r2SCAN meta-GGA run on orthorhombic intermetallic SrFe₂Ga₃ (space group Cmcm) finished: largest magnetic moment from the spin density integrated over an atomic sphere = 2.65 μB, ΔE (lowest non-altermagnetic order minus lowest altermagnetic order) = -403 meV per magnetic atom
r2SCAN meta-GGA run on GdSi2 (space group P6/mmm) finished: largest magnetic moment from the spin density integrated over an atomic sphere = 7.12 μB
r2SCAN meta-GGA run on tetragonal scandium titanium tin nitride (Sc₂Ti₂Sn₂N) (space group I4/mmm) finished: largest magnetic moment from the spin density integrated over an atomic sphere = 0.38 μB
r2SCAN meta-GGA run on V6Cr2Ga (space group C2/m) finished: largest magnetic moment from the spin density integrated over an atomic sphere = 1.76 μB
r2SCAN meta-GGA run on orthorhombic Gd₃BS₆ (space group Cmc2₁) finished: largest magnetic moment from the spin density integrated over an atomic sphere = 6.96 μB, ΔE (lowest non-altermagnetic order minus lowest altermagnetic order) = -0.3 meV per magnetic atom
r²SCAN+U run on triclinic AgMo₃O₁₆P₃ (space group P-1) finished: largest magnetic moment from the spin density integrated over an atomic sphere = 0.43 μB
r²SCAN+U run on orthorhombic strontium copper nickel fluoride (SrCuNi₂F₈) (space group Cmmm) finished: largest magnetic moment from the spin density integrated over an atomic sphere = 1.75 μB
r2SCAN meta-GGA run on CaCo2Ga2B (space group P4/mmm) finished: largest magnetic moment from the spin density integrated over an atomic sphere = 0.65 μB, ΔE (lowest non-altermagnetic order minus lowest altermagnetic order) = -73 meV per magnetic atom
r²SCAN+U run on Ba2La2Cu2Ti2O11 (space group P4/mmm) finished: largest magnetic moment from the spin density integrated over an atomic sphere = 0.59 μB
r²SCAN+U run on K2TlFeF6 (space group P21/c) finished: largest magnetic moment from the spin density integrated over an atomic sphere = 4.09 μB, ΔE (lowest non-altermagnetic order minus lowest altermagnetic order) = -1.2 meV per magnetic atom
r2SCAN meta-GGA run on tetragonal intermetallic Sc₂NiPt₉ (space group P4/mmm) finished: largest magnetic moment from the spin density integrated over an atomic sphere = 1.27 μB
r2SCAN meta-GGA run on tetragonal lanthanum ruthenium platinum arsenide (La₂RuPt₃As₄) (space group P-4m2) finished: largest magnetic moment from the spin density integrated over an atomic sphere = 0.73 μB
r²SCAN+U run on orthorhombic lead cadmium cobalt oxide (PbCdCoO₄) (space group Imma) finished: largest magnetic moment from the spin density integrated over an atomic sphere = 2.64 μB, ΔE (lowest non-altermagnetic order minus lowest altermagnetic order) = -3.9 meV per magnetic atom
r2SCAN meta-GGA run on tetragonal europium rhodium germanide (EuRhGe₃) (space group I4mm) finished: largest magnetic moment from the spin density integrated over an atomic sphere = 6.76 μB
r2SCAN meta-GGA run on tetragonal chromium nickel boride (Cr₂NiB₂) (space group P4/mbm) finished: largest magnetic moment from the spin density integrated over an atomic sphere = 1.80 μB, ΔE (lowest non-altermagnetic order minus lowest altermagnetic order) = -57 meV per magnetic atom
r²SCAN+U run on Ba2LaFeO5 (space group P21/c) finished: largest magnetic moment from the spin density integrated over an atomic sphere = 3.71 μB, ΔE (lowest non-altermagnetic order minus lowest altermagnetic order) = -1.3 meV per magnetic atom